With hybrid DFT (HSE06), we obtain for bismuth iron scandium oxide (BiFeSc₂O₆) (space group R3) a theoretical smallest valence-to-conduction band separation at the same k-point of 2.98 eV and a theoretical band gap with SOC of 2.82 eV. With linear response in r²SCAN, we obtain for Sc5O7 (space group C2/m) an electron-phonon coupling parameter λel-ph of 0.288. With DFT (r2SCAN), we obtain for the (011) Hf₂CN₄ surface (space group Immm) a surface energy γ of 0.9 J/m2. Calculations on barium bismuth oxide (BaBi₂O₅) (space group Cmcm) with HSE06 + SOC yield a Seebeck coefficient α at 300 K without doping of -9 μV/K, a Seebeck coefficient α at 600 K without doping of -8 μV/K and a Seebeck coefficient α at 900 K without doping of -8 μV/K.